When holes in hexagonal BaTiO3 [P63/mmc] is calculated with HSE06 + SOC, the Seebeck coefficient at 900 K and a carrier concentration of 1e+18 cm⁻³ is 804 uV/K, the Seebeck coefficient at 900 K and a carrier concentration of 1e+19 cm⁻³ is 606 uV/K, the Seebeck coefficient at 900 K and a carrier concentration of 1e+20 cm⁻³ is 409 uV/K and the Seebeck coefficient at 900 K and a carrier concentration of 1e+21 cm⁻³ is 222 uV/K. When electron transport in CaMg2P2 (calcium magnesium phosphide) [P-3m1, No. 164] is calculated with HSE06 + SOC, the Seebeck coefficient at 900 K and a carrier concentration of 1e+18 cm⁻³ is -680 uV/K, the Seebeck coefficient at 900 K and a carrier concentration of 1e+19 cm⁻³ is -482 uV/K, the Seebeck coefficient at 900 K and a carrier concentration of 1e+20 cm⁻³ is -286 uV/K and the Seebeck coefficient at 900 K and a carrier concentration of 1e+21 cm⁻³ is -108 uV/K. When electron transport in pyrochlore Nd2O7Pt2 is calculated with HSE06 hybrid DFT, the Seebeck coefficient at 900 K and a carrier concentration of 1e+18 cm⁻³ is -683 uV/K, the Seebeck coefficient at 900 K and a carrier concentration of 1e+19 cm⁻³ is -485 uV/K, the Seebeck coefficient at 900 K and a carrier concentration of 1e+20 cm⁻³ is -290 uV/K and the Seebeck coefficient at 900 K and a carrier concentration of 1e+21 cm⁻³ is -116 uV/K. When hole carriers in O2SSc2 [P-3m1, No. 164] is calculated with r²SCAN + SOC, the Seebeck coefficient at 900 K and a carrier concentration of 1e+18 cm⁻³ is 722 uV/K, the Seebeck coefficient at 900 K and a carrier concentration of 1e+19 cm⁻³ is 524 uV/K, the Seebeck coefficient at 900 K and a carrier concentration of 1e+20 cm⁻³ is 326 uV/K and the Seebeck coefficient at 900 K and a carrier concentration of 1e+21 cm⁻³ is 134 uV/K. When electrons in anti-Ruddlesden-Popper Ca4Sb2O [I4/mmm] is calculated with HSE06 + SOC, the Seebeck coefficient at 900 K and a carrier concentration of 1e+18 cm⁻³ is -495 uV/K, the Seebeck coefficient at 900 K and a carrier concentration of 1e+19 cm⁻³ is -301 uV/K and the Seebeck coefficient at 900 K and a carrier concentration of 1e+20 cm⁻³ is -138 uV/K. When hole carriers in BiCuP2Se6 [R-3, No. 148] is calculated with r²SCAN + SOC (remark: The undoped crystal's own electrons and holes change the coefficient by 10 μV/K or more up to 10¹⁸ per cm³ at 900 K, and the second set's often at heavier doping and lower temperature too. Those values hang on the gap, and on giving electrons and holes the same relaxation time. r2SCAN usually makes a gap too narrow), the Seebeck coefficient at 900 K and a carrier concentration of 1e+18 cm⁻³ is 661 uV/K, the Seebeck coefficient at 900 K and a carrier concentration of 1e+19 cm⁻³ is 537 uV/K, the Seebeck coefficient at 900 K and a carrier concentration of 1e+20 cm⁻³ is 340 uV/K and the Seebeck coefficient at 900 K and a carrier concentration of 1e+21 cm⁻³ is 147 uV/K. We ran r²SCAN + SOC on hole carriers in Br6Pb4Se [Imm2, No. 44] and found that its Seebeck coefficient at 900 K and a carrier concentration of 1e+18 cm⁻³ is 804 uV/K, its Seebeck coefficient at 900 K and a carrier concentration of 1e+19 cm⁻³ is 606 uV/K and its Seebeck coefficient at 900 K and a carrier concentration of 1e+20 cm⁻³ is 408 uV/K. When electrons in NdAlO3 [R-3c] is calculated with r²SCAN + SOC, the Seebeck coefficient at 900 K and a carrier concentration of 1e+18 cm⁻³ is -676 uV/K, the Seebeck coefficient at 900 K and a carrier concentration of 1e+19 cm⁻³ is -478 uV/K, the Seebeck coefficient at 900 K and a carrier concentration of 1e+20 cm⁻³ is -282 uV/K and the Seebeck coefficient at 900 K and a carrier concentration of 1e+21 cm⁻³ is -106 uV/K. When hole carriers in Ba3CaGe2O6 [P-3m1, No. 164] is calculated with r²SCAN + SOC, the Seebeck coefficient at 900 K and a carrier concentration of 1e+18 cm⁻³ is 673 uV/K, the Seebeck coefficient at 900 K and a carrier concentration of 1e+19 cm⁻³ is 475 uV/K, the Seebeck coefficient at 900 K and a carrier concentration of 1e+20 cm⁻³ is 282 uV/K and the Seebeck coefficient at 900 K and a carrier concentration of 1e+21 cm⁻³ is 119 uV/K. When hole carriers in low kalsilite (AlKO4Si) is calculated with HSE06 + SOC, the Seebeck coefficient at 900 K and a carrier concentration of 1e+18 cm⁻³ is 829 uV/K, the Seebeck coefficient at 900 K and a carrier concentration of 1e+19 cm⁻³ is 630 uV/K, the Seebeck coefficient at 900 K and a carrier concentration of 1e+20 cm⁻³ is 432 uV/K and the Seebeck coefficient at 900 K and a carrier concentration of 1e+21 cm⁻³ is 234 uV/K. We ran HSE06 + SOC on hole carriers in WMoS4 (tungsten molybdenum sulfide) [Amm2, No. 38] and found that its Seebeck coefficient at 900 K and a carrier concentration of 1e+18 cm⁻³ is 597 uV/K, its Seebeck coefficient at 900 K and a carrier concentration of 1e+19 cm⁻³ is 400 uV/K, its Seebeck coefficient at 900 K and a carrier concentration of 1e+20 cm⁻³ is 211 uV/K and its Seebeck coefficient at 900 K and a carrier concentration of 1e+21 cm⁻³ is 88 uV/K. When electron transport in GaNbO4 (gallium niobium oxide) [I-4, No. 82] is calculated with r²SCAN + SOC, the Seebeck coefficient at 900 K and a carrier concentration of 1e+18 cm⁻³ is -800 uV/K, the Seebeck coefficient at 900 K and a carrier concentration of 1e+19 cm⁻³ is -601 uV/K, the Seebeck coefficient at 900 K and a carrier concentration of 1e+20 cm⁻³ is -404 uV/K and the Seebeck coefficient at 900 K and a carrier concentration of 1e+21 cm⁻³ is -214 uV/K. We ran HSE06 + SOC on holes in PbAl2S4 [Cccm] and found that its Seebeck coefficient at 900 K and a carrier concentration of 1e+18 cm⁻³ is 748 uV/K, its Seebeck coefficient at 900 K and a carrier concentration of 1e+19 cm⁻³ is 549 uV/K, its Seebeck coefficient at 900 K and a carrier concentration of 1e+20 cm⁻³ is 352 uV/K and its Seebeck coefficient at 900 K and a carrier concentration of 1e+21 cm⁻³ is 160 uV/K. We ran HSE06 + SOC on electrons in HgGa4As4S [R3m] and found that its Seebeck coefficient at 900 K and a carrier concentration of 1e+18 cm⁻³ is -308 uV/K and its Seebeck coefficient at 900 K and a carrier concentration of 1e+19 cm⁻³ is -140 uV/K. We ran HSE06 + SOC on electron transport in BiGaSe3 (bismuth gallium selenide) [Ama2, No. 40] and found that its Seebeck coefficient at 900 K and a carrier concentration of 1e+18 cm⁻³ is -610 uV/K, its Seebeck coefficient at 900 K and a carrier concentration of 1e+19 cm⁻³ is -415 uV/K, its Seebeck coefficient at 900 K and a carrier concentration of 1e+20 cm⁻³ is -237 uV/K and its Seebeck coefficient at 900 K and a carrier concentration of 1e+21 cm⁻³ is -98 uV/K. When electron transport in NaCl-type MgSe is calculated with r²SCAN + SOC, the Seebeck coefficient at 900 K and a carrier concentration of 1e+18 cm⁻³ is -583 uV/K, the Seebeck coefficient at 900 K and a carrier concentration of 1e+19 cm⁻³ is -386 uV/K, the Seebeck coefficient at 900 K and a carrier concentration of 1e+20 cm⁻³ is -197 uV/K and the Seebeck coefficient at 900 K and a carrier concentration of 1e+21 cm⁻³ is -64 uV/K. We ran r²SCAN + SOC on hole carriers in PbSnTe2 (lead tin telluride) [P4/mmm, No. 123] (remark: The undoped crystal's own electrons and holes change the coefficient by 10 μV/K or more up to 10¹⁹ per cm³ at 300 K, up to 10¹⁹ at 600 K and up to 10²⁰ at 900 K, and the second set's often at heavier doping and lower temperature too. Those values hang on the gap, and on giving electrons and holes the same relaxation time. r2SCAN usually makes a gap too narrow. HSE06 gives these bands a gap of 0.04 eV) and found that its Seebeck coefficient at 900 K and a carrier concentration of 1e+19 cm⁻³ is 65 uV/K, its Seebeck coefficient at 900 K and a carrier concentration of 1e+20 cm⁻³ is 177 uV/K and its Seebeck coefficient at 900 K and a carrier concentration of 1e+21 cm⁻³ is 104 uV/K. We ran r²SCAN + SOC on electrons in BaZrV2O8 [P-3m1] and found that its Seebeck coefficient at 900 K and a carrier concentration of 1e+18 cm⁻³ is -745 uV/K, its Seebeck coefficient at 900 K and a carrier concentration of 1e+19 cm⁻³ is -547 uV/K, its Seebeck coefficient at 900 K and a carrier concentration of 1e+20 cm⁻³ is -350 uV/K and its Seebeck coefficient at 900 K and a carrier concentration of 1e+21 cm⁻³ is -164 uV/K. We ran r²SCAN + SOC on electron transport in In2SeTe2 [Cc, No. 9] and found that its Seebeck coefficient at 900 K and a carrier concentration of 1e+18 cm⁻³ is -510 uV/K, its Seebeck coefficient at 900 K and a carrier concentration of 1e+19 cm⁻³ is -327 uV/K, its Seebeck coefficient at 900 K and a carrier concentration of 1e+20 cm⁻³ is -205 uV/K and its Seebeck coefficient at 900 K and a carrier concentration of 1e+21 cm⁻³ is -106 uV/K. We ran HSE06 + SOC on electron transport in N2O3Zr3 [Cm, No. 8] and found that its Seebeck coefficient at 900 K and a carrier concentration of 1e+18 cm⁻³ is -720 uV/K, its Seebeck coefficient at 900 K and a carrier concentration of 1e+19 cm⁻³ is -522 uV/K, its Seebeck coefficient at 900 K and a carrier concentration of 1e+20 cm⁻³ is -326 uV/K and its Seebeck coefficient at 900 K and a carrier concentration of 1e+21 cm⁻³ is -149 uV/K. When electron transport in monazite-type AsLaO4 [P21/c, No. 14] is calculated with r²SCAN + SOC, the Seebeck coefficient at 900 K and a carrier concentration of 1e+18 cm⁻³ is -652 uV/K, the Seebeck coefficient at 900 K and a carrier concentration of 1e+19 cm⁻³ is -454 uV/K, the Seebeck coefficient at 900 K and a carrier concentration of 1e+20 cm⁻³ is -263 uV/K and the Seebeck coefficient at 900 K and a carrier concentration of 1e+21 cm⁻³ is -103 uV/K. We ran r²SCAN + SOC on electron transport in GeNaO5Ta [C2/c, No. 15] and found that its Seebeck coefficient at 900 K and a carrier concentration of 1e+18 cm⁻³ is -642 uV/K, its Seebeck coefficient at 900 K and a carrier concentration of 1e+19 cm⁻³ is -444 uV/K, its Seebeck coefficient at 900 K and a carrier concentration of 1e+20 cm⁻³ is -256 uV/K and its Seebeck coefficient at 900 K and a carrier concentration of 1e+21 cm⁻³ is -116 uV/K. We ran r²SCAN + SOC on holes in KPd2O3 [R-3m] (remark: The undoped crystal's own electrons and holes change the coefficient by 10 μV/K or more up to 10¹⁹ per cm³ at 600 K and up to 10²⁰ at 900 K, and the second set's often at heavier doping and lower temperature too. Those values hang on the gap, and on giving electrons and holes the same relaxation time. r2SCAN usually makes a gap too narrow. HSE06 gives these bands a gap of 1.71 eV) and found that its Seebeck coefficient at 900 K and a carrier concentration of 1e+18 cm⁻³ is 136 uV/K, its Seebeck coefficient at 900 K and a carrier concentration of 1e+19 cm⁻³ is 160 uV/K, its Seebeck coefficient at 900 K and a carrier concentration of 1e+20 cm⁻³ is 269 uV/K and its Seebeck coefficient at 900 K and a carrier concentration of 1e+21 cm⁻³ is 173 uV/K. When hole carriers in Ca5SeTe4 [Immm, No. 71] is calculated with r²SCAN + SOC, the Seebeck coefficient at 900 K and a carrier concentration of 1e+18 cm⁻³ is 591 uV/K, the Seebeck coefficient at 900 K and a carrier concentration of 1e+19 cm⁻³ is 395 uV/K, the Seebeck coefficient at 900 K and a carrier concentration of 1e+20 cm⁻³ is 210 uV/K and the Seebeck coefficient at 900 K and a carrier concentration of 1e+21 cm⁻³ is 67 uV/K. When electron transport in LaTe3 (lanthanum telluride) [Cmcm, No. 63] is calculated with HSE06 + SOC, the Seebeck coefficient at 900 K and a carrier concentration of 1e+20 cm⁻³ is -1 uV/K and the Seebeck coefficient at 900 K and a carrier concentration of 1e+21 cm⁻³ is -1 uV/K. When electrons in Ag2HgSiS4 [I-42m] is calculated with HSE06 + SOC, the Seebeck coefficient at 900 K and a carrier concentration of 1e+18 cm⁻³ is -449 uV/K, the Seebeck coefficient at 900 K and a carrier concentration of 1e+19 cm⁻³ is -257 uV/K and the Seebeck coefficient at 900 K and a carrier concentration of 1e+20 cm⁻³ is -108 uV/K. When electrons in Sr3Ta6Si4O26 [P-62m] is calculated with r²SCAN + SOC, the Seebeck coefficient at 900 K and a carrier concentration of 1e+18 cm⁻³ is -717 uV/K, the Seebeck coefficient at 900 K and a carrier concentration of 1e+19 cm⁻³ is -518 uV/K, the Seebeck coefficient at 900 K and a carrier concentration of 1e+20 cm⁻³ is -320 uV/K and the Seebeck coefficient at 900 K and a carrier concentration of 1e+21 cm⁻³ is -127 uV/K. When holes in Sr2PdF6 [Cmce] is calculated with r²SCAN + SOC (remark: The holes are so heavy that they may hop rather than move in bands, which the calculation assumes), the Seebeck coefficient at 900 K and a carrier concentration of 1e+18 cm⁻³ is 824 uV/K, the Seebeck coefficient at 900 K and a carrier concentration of 1e+19 cm⁻³ is 629 uV/K, the Seebeck coefficient at 900 K and a carrier concentration of 1e+20 cm⁻³ is 430 uV/K and the Seebeck coefficient at 900 K and a carrier concentration of 1e+21 cm⁻³ is 226 uV/K. When hole carriers in Nb2PdS5 (niobium palladium sulfide) [C2/m, No. 12] is calculated with r²SCAN + SOC (remark: The undoped crystal's own electrons and holes change the coefficient by 10 μV/K or more up to 10²¹ per cm³ at 300 K, up to 10²¹ at 600 K and up to 10²¹ at 900 K, and the second set's often at heavier doping and lower temperature too. Those values, of which some even have their sign reversed, hang on the overlap, and on giving electrons and holes the same relaxation time. r2SCAN can close a real gap. HSE06 gives these bands no gap), the Seebeck coefficient at 900 K and a carrier concentration of 1e+18 cm⁻³ is -19 uV/K, the Seebeck coefficient at 900 K and a carrier concentration of 1e+19 cm⁻³ is -19 uV/K, the Seebeck coefficient at 900 K and a carrier concentration of 1e+20 cm⁻³ is -17 uV/K and the Seebeck coefficient at 900 K and a carrier concentration of 1e+21 cm⁻³ is 7 uV/K. When electron transport in K4N6O12Ru [R-3, No. 148] is calculated with HSE06 + SOC (remark: The electrons are so heavy that they may hop rather than move in bands, which the calculation assumes), the Seebeck coefficient at 900 K and a carrier concentration of 1e+18 cm⁻³ is -828 uV/K, the Seebeck coefficient at 900 K and a carrier concentration of 1e+19 cm⁻³ is -630 uV/K, the Seebeck coefficient at 900 K and a carrier concentration of 1e+20 cm⁻³ is -431 uV/K and the Seebeck coefficient at 900 K and a carrier concentration of 1e+21 cm⁻³ is -230 uV/K. When electron transport in B3Cd4O10Y [Cm, No. 8] is calculated with r²SCAN + SOC, the Seebeck coefficient at 900 K and a carrier concentration of 1e+18 cm⁻³ is -520 uV/K, the Seebeck coefficient at 900 K and a carrier concentration of 1e+19 cm⁻³ is -324 uV/K and the Seebeck coefficient at 900 K and a carrier concentration of 1e+20 cm⁻³ is -145 uV/K. When hole carriers in MgTi2O5 (magnesium titanium oxide) [C2/c, No. 15] is calculated with HSE06 + SOC, the Seebeck coefficient at 900 K and a carrier concentration of 1e+18 cm⁻³ is 832 uV/K, the Seebeck coefficient at 900 K and a carrier concentration of 1e+19 cm⁻³ is 634 uV/K, the Seebeck coefficient at 900 K and a carrier concentration of 1e+20 cm⁻³ is 436 uV/K and the Seebeck coefficient at 900 K and a carrier concentration of 1e+21 cm⁻³ is 240 uV/K.